{"compound": "Cd2NF", "space_group": "I4_1/amd", "method": "MS0", "unit-cell volume (Z = 4) [Å³]": 241.4}
{"compound": "PtCu3", "space_group": "Pm-3m", "method": "RPBE", "cell volume (4 atoms) [Å³]": 53.67, "volume per atom [Å³]": 13.42}
{"compound": "TiHfC", "space_group": "Cmmm", "method": "r²SCAN", "unit cell volume [Å³]": 176.2, "number of atoms in the cell": 12, "volume per atom [Å³]": 14.68}
{"compound": "Ag2NaPS4", "space_group": "I-42m", "method": "GGA-PBEsol", "conventional cell volume [Å³]": 347.2, "number of atoms in the cell": 16, "volume per atom [Å³]": 21.70}
{"compound": "B2 AlPd", "space_group": "Pm-3m", "method": "vdW-DF2", "unit cell volume [Å³]": 30.98, "number of formula units Z": 1}
{"compound": "eta2-AlCu", "space_group": "C2/m", "method": "GGA-PBE", "cell volume (Z = 10) [Å³]": 283.7}
{"compound": "TlBiTe2 (thallium bismuth telluride)", "space_group": "R3m", "method": "r²SCAN", "unit cell volume (hexagonal axes) [Å³]": 434.4, "number of atoms in the cell": 12}
{"compound": "ZnLiNaP2O7", "space_group": "P2_1/c", "method": "r²SCAN", "volume of the conventional unit cell [Å³]": 590.9, "number of atoms in the cell": 48}
{"compound": "Pd2CaBaO5", "space_group": "Aem2", "method": "r²SCAN", "volume of the conventional unit cell [Å³]": 486.7, "number of atoms in the cell": 36}
{"compound": "NiAgIr2", "space_group": "P4/mmm", "method": "GGA-PBEsol", "unit cell volume [Å³]": 55.17, "number of atoms in the cell": 4}
{"compound": "Al2InN3", "space_group": "P3m1", "method": "PET-MAD-S 1.6 (machine-learned potential)", "unit-cell volume [Å³]": 72.46, "number of atoms in the cell": 6}
{"compound": "Ca2CuO2F2", "space_group": "I4/mmm", "method": "r²SCAN+rVV10", "cell volume V (14 atoms) [Å³]": 175.7}